Simulation summary

C40 tantalum disilicide (P6_422, hexagonal) / r2SCAN (remark: without LO-TO splitting) / ω_max(Γ) 409 cm-1
HfSnSe2Te2 (Pm, monoclinic) / r²SCAN+D3(BJ) (remark: without LO-TO splitting) / ω_max(Γ) 204 cm-1
delafossite copper tantalum nitride / r2SCAN (remark: without LO-TO splitting) / ω_max(Γ) 795 cm-1
AgCuSeO4 (I-4) / MACE-MPA-0 (machine-learned potential) (remark: doubtful: it relaxed to a cell whose proportions differ from the given one's by over 8%; without LO-TO splitting) / ω_max(Γ) 644 cm-1
Ru2Co2Ni (I4mm, tetragonal) / PBEsol (remark: without LO-TO splitting) / ω_max(Γ) 247 cm-1
Ba2Cu2ThSe5 (C2/m, monoclinic) / r²SCAN+rVV10 (remark: without LO-TO splitting) / ω_max(Γ) 216 cm-1
alpha-lead(II) oxide, +1.5% uniaxial deformation along [001] / r²SCAN+rVV10 (remark: without LO-TO splitting) / ω_max(Γ) 420 cm-1
Mg3Hf2ZrN6 (C2/m, monoclinic) / r2SCAN (remark: without LO-TO splitting) / ω_max(Γ) 655 cm-1